Computed values

Compound & Symmetry & Theory & Result \\
\hline
VBAsO & P4/nmm & r2SCAN & distance to the convex hull 866 meV atom⁻¹; cohesive energy per atom 4.71 eV per atom; density of states at the Fermi energy 0.30 per eV per atom; bare Sommerfeld coefficient 2.84 mJ/(mol K²); calculated density 4.63 g/cc \\
YRu2BP & Cmcm & PBEsol+DMFT & Sommerfeld coefficient γ 5.365 mJ/(mol K²) \\
CuAlCl4 & P-42c & r2SCAN & constant-volume heat capacity at 50 K 54.6 J/(mol K); constant-volume heat capacity at 100 K 90.6 J/(mol K); constant-volume heat capacity at 200 K 122.4 J/(mol K); constant-volume heat capacity at 298 K 135.0 J/(mol K); constant-volume heat capacity at 600 K 145.8 J/(mol K); constant-volume heat capacity at 1000 K 148.2 J/(mol K) \\
Rb5TlCl6 & C2/m & r²SCAN+rVV10 & constant-volume heat capacity at 50 K 172 J/(mol K); constant-volume heat capacity at 100 K 253 J/(mol K); constant-volume heat capacity at 200 K 287 J/(mol K); constant-volume heat capacity at 298 K 294 J/(mol K); constant-volume heat capacity at 600 K 298 J/(mol K); constant-volume heat capacity at 1000 K 299 J/(mol K) \\
Mg2NiIn3 & Cmcm & r2SCAN & distance to the convex hull 50 meV atom⁻¹; cohesive energy per atom 2.67 eV per atom; density of states at the Fermi energy 0.23 per eV per atom; bare Sommerfeld coefficient 3.18 mJ/(mol K²); calculated density 5.82 g/cc \\
Y3Cu3Ga & C2/m & r2SCAN & distance to the convex hull 45 meV atom⁻¹; cohesive energy per atom 4.19 eV per atom; density of states at the Fermi energy 0.74 per eV per atom; bare Sommerfeld coefficient 12.11 mJ/(mol K²); calculated density 6.05 g/cc \\
Ni5Si & Cm & r2SCAN & distance to the convex hull 108 meV atom⁻¹; cohesive energy per atom 4.84 eV per atom; density of states at the Fermi energy 1.10 per eV per atom; bare Sommerfeld coefficient 15.54 mJ/(mol K²); calculated density 8.47 g/cc \\
SrRh2Zn2 & I4/mmm & PBEsol+DMFT & Sommerfeld coefficient γ 5.295 mJ/(mol K²) \\